formula & symmetry & method & remark & result \\
\hline
ordered Mg0.5Cd0.5Te0.75Se0.25 & No. 5 & r2SCAN and r2SCAN+rVV10 & signs depend on the cell's orientation & ions' part of the Pockels coefficient (r61) 0.57 pm/V; ions' part of the Pockels coefficient (r32) -0.39 pm/V; ions' part of the Pockels coefficient (r43) -0.34 pm/V; ions' part of the Pockels coefficient (r12) 0.24 pm/V; ions' part of the Pockels coefficient (r41) -0.45 pm/V; ions' part of the Pockels coefficient (r52) -0.22 pm/V \\
zirconium tungstate & No. 31 & r2SCAN & signs depend on the cell's orientation & ions' part of the Pockels coefficient (r33) 1.95 pm/V; ions' part of the Pockels coefficient (r23) 2.33 pm/V; ions' part of the Pockels coefficient (r42) 1.46 pm/V; ions' part of the Pockels coefficient (r13) 0.68 pm/V; ions' part of the Pockels coefficient (r51) 0.53 pm/V \\
Pb2NbO2(SeO3)2Cl & No. 4 & r2SCAN & signs depend on the cell's orientation & ions' part of the Pockels coefficient (r22) 7.06 pm/V; ions' part of the Pockels coefficient (r32) 2.23 pm/V; ions' part of the Pockels coefficient (r12) 1.61 pm/V; ions' part of the Pockels coefficient (r43) 0.83 pm/V; ions' part of the Pockels coefficient (r61) 0.74 pm/V; ions' part of the Pockels coefficient (r63) 0.75 pm/V \\
copper(I) tetracyanoborate & No. 215 & r2SCAN & signs depend on the cell's orientation & ions' part of the Pockels coefficient (r41) 0.31 pm/V \\
ordered CdSn0.5Si0.5P2 & No. 82 & r2SCAN & signs depend on the cell's orientation & ions' part of the Pockels coefficient (r41) -0.06 pm/V; ions' part of the Pockels coefficient (r63) 0.04 pm/V; ions' part of the Pockels coefficient (r51) -0.06 pm/V; ions' part of the Pockels coefficient (r13) -0.16 pm/V \\
Mg2ZnMoO6 (magnesium zinc molybdenum oxide) & No. 146 & r2SCAN & signs depend on the cell's orientation & ions' part of the Pockels coefficient (r33) -21.0 pm/V; ions' part of the Pockels coefficient (r13) -4.18 pm/V; ions' part of the Pockels coefficient (r51) -3.40 pm/V; ions' part of the Pockels coefficient (r11) 0.78 pm/V; ions' part of the Pockels coefficient (r22) -0.38 pm/V; ions' part of the Pockels coefficient (r41) -0.06 pm/V \\
ordered Mg0.25Zn0.75S & No. 121 & r2SCAN & signs depend on the cell's orientation & ions' part of the Pockels coefficient (r63) 0.27 pm/V; ions' part of the Pockels coefficient (r41) 0.23 pm/V \\
β-calcium tetraborate & - & r2SCAN & signs depend on the cell's orientation & ions' part of the Pockels coefficient (r13) -0.81 pm/V; ions' part of the Pockels coefficient (r23) -0.63 pm/V; ions' part of the Pockels coefficient (r51) -0.39 pm/V; ions' part of the Pockels coefficient (r42) -0.26 pm/V; ions' part of the Pockels coefficient (r33) -1.12 pm/V \\
aluminium orthophosphate & No. 5 & r2SCAN & signs depend on the cell's orientation & ions' part of the Pockels coefficient (r12) 0.06 pm/V; ions' part of the Pockels coefficient (r32) 0.09 pm/V; ions' part of the Pockels coefficient (r22) 0.00 pm/V; ions' part of the Pockels coefficient (r61) 0.00 pm/V; ions' part of the Pockels coefficient (r43) 0.01 pm/V; ions' part of the Pockels coefficient (r41) -0.03 pm/V \\
ordered ZnTe0.75Se0.25 & No. 215 & r2SCAN and r2SCAN+rVV10 & signs depend on the cell's orientation & ions' part of the Pockels coefficient (r41) 0.11 pm/V \\
SrZrGe2O7 & No. 5 & r2SCAN & signs depend on the cell's orientation & ions' part of the Pockels coefficient (r43) -2.22 pm/V; ions' part of the Pockels coefficient (r32) -1.68 pm/V; ions' part of the Pockels coefficient (r41) 1.67 pm/V; ions' part of the Pockels coefficient (r52) 0.67 pm/V; ions' part of the Pockels coefficient (r61) 0.61 pm/V; ions' part of the Pockels coefficient (r63) 0.24 pm/V \\
GaSb3(PO4)6 & No. 146 & r2SCAN & signs depend on the cell's orientation & ions' part of the Pockels coefficient (r33) -0.21 pm/V; ions' part of the Pockels coefficient (r22) 0.12 pm/V; ions' part of the Pockels coefficient (r51) -0.13 pm/V; ions' part of the Pockels coefficient (r11) -0.03 pm/V; ions' part of the Pockels coefficient (r13) 0.01 pm/V; ions' part of the Pockels coefficient (r41) -0.03 pm/V \\
chalcopyrite MgSnAs2 & No. 122 & r2SCAN and r2SCAN+rVV10 & signs depend on the cell's orientation & ions' part of the Pockels coefficient (r63) 0.97 pm/V; ions' part of the Pockels coefficient (r41) 0.88 pm/V \\
Zn2TeS & Cm & r2SCAN & signs depend on the cell's orientation & ions' part of the Pockels coefficient (r11) -0.18 pm/V; ions' part of the Pockels coefficient (r23) 0.38 pm/V; ions' part of the Pockels coefficient (r42) 0.31 pm/V; ions' part of the Pockels coefficient (r53) 0.21 pm/V; ions' part of the Pockels coefficient (r31) 0.15 pm/V; ions' part of the Pockels coefficient (r51) -0.12 pm/V \\
langasite-type Sr3Al3NbSi2O14 & - & r2SCAN & signs depend on the cell's orientation & ions' part of the Pockels coefficient (r11) 0.30 pm/V; ions' part of the Pockels coefficient (r41) -0.15 pm/V \\
Zn4P6N12S & No. 217 & r2SCAN & signs depend on the cell's orientation & ions' part of the Pockels coefficient (r41) -0.13 pm/V \\
ZnBeTe2 & Pmn21 & r2SCAN and r2SCAN+rVV10 & signs depend on the cell's orientation & ions' part of the Pockels coefficient (r23) 0.19 pm/V; ions' part of the Pockels coefficient (r42) 0.26 pm/V; ions' part of the Pockels coefficient (r51) -0.25 pm/V; ions' part of the Pockels coefficient (r13) -0.28 pm/V; ions' part of the Pockels coefficient (r33) -0.02 pm/V \\
MgZnSeS & P3m1 & r2SCAN & signs depend on the cell's orientation & ions' part of the Pockels coefficient (r22) 0.58 pm/V; ions' part of the Pockels coefficient (r13) 0.08 pm/V; ions' part of the Pockels coefficient (r51) -0.10 pm/V; ions' part of the Pockels coefficient (r33) 0.58 pm/V \\
YInSe2 (yttrium indium selenide) & No. 160 & r2SCAN and r2SCAN+rVV10 & signs depend on the cell's orientation & ions' part of the Pockels coefficient (r22) -7.25 pm/V; ions' part of the Pockels coefficient (r33) 5.78 pm/V; ions' part of the Pockels coefficient (r51) -1.14 pm/V; ions' part of the Pockels coefficient (r13) 1.94 pm/V \\
half-Heusler HfIrSb & No. 216 & r2SCAN & signs depend on the cell's orientation & ions' part of the Pockels coefficient (r41) -1.30 pm/V \\
ordered BaHf0.5Zr0.5N2 & No. 99 & r2SCAN & signs depend on the cell's orientation & ions' part of the Pockels coefficient (r51) 1.27 pm/V; ions' part of the Pockels coefficient (r33) -0.20 pm/V; ions' part of the Pockels coefficient (r13) 0.24 pm/V \\
CuAu-ordered In0.5Ga0.5P & No. 115 & r2SCAN & signs depend on the cell's orientation & ions' part of the Pockels coefficient (r51) -0.58 pm/V; ions' part of the Pockels coefficient (r13) -0.69 pm/V \\
ZnBeS2 (zinc beryllium sulfide) & No. 8 & r2SCAN & signs depend on the cell's orientation & ions' part of the Pockels coefficient (r11) 0.04 pm/V; ions' part of the Pockels coefficient (r42) -0.01 pm/V; ions' part of the Pockels coefficient (r31) -0.01 pm/V; ions' part of the Pockels coefficient (r33) -0.03 pm/V; ions' part of the Pockels coefficient (r23) -0.19 pm/V; ions' part of the Pockels coefficient (r53) -0.08 pm/V \\
rubidium tetraperoxotantalate & No. 121 & r2SCAN & signs depend on the cell's orientation & ions' part of the Pockels coefficient (r63) 1.34 pm/V; ions' part of the Pockels coefficient (r41) -0.12 pm/V \\